DFT results

Hf1 O4 Zr1 [#7], Sr(Hf)–Ta(Hf) center, alloy in an ordered configuration by HSE06 (remark: the host may rearrange around Sr_Hf–Ta_Hf(+1)) => spin magnetic moment in the +1 charge state 0 μB
Hf1 O2 [#29], Sc(Hf)–Sr(Hf) center by HSE06 => spin magnetic moment in the 0 charge state 1 μB, spin magnetic moment in the -1 charge state 0 μB, spin magnetic moment in the -3 charge state 0 μB
rutile GeO2, F(O)–v(Ge) center by HSE06 (remark: F_O–v_Ge(+1) can rearrange into a lower defect; the host may rearrange around F_O–v_Ge(+1); F_O–v_Ge can rearrange into a lower defect) => spin magnetic moment in the +1 charge state 0 μB